First-principles data

We ran r2SCAN+rVV10 on 4Ha-niobium diselenide and found that its logarithmic volume derivative of the magnetic moment is 2.43 and its bulk modulus is 35.4 GPa. Experimentally, NbSe2 (P63/mmc) has a bulk modulus of 41 GPa.
We ran r²SCAN on MnTi$_4$Se$_8$ in C2/m, monoclinic and found that its logarithmic volume derivative of the magnetic moment is 1.36 and its bulk modulus is 43.8 GPa.
When Ag$_2$PO$_4$ in Fddd, orthorhombic is calculated with r²SCAN, the logarithmic volume derivative of the magnetic moment is 0.01 and the bulk modulus is 74.9 GPa.
We ran r²SCAN on Sc4CoNi2Zn in R-3m and found that its logarithmic volume derivative of the magnetic moment is 2.18 and its bulk modulus is 99.0 GPa.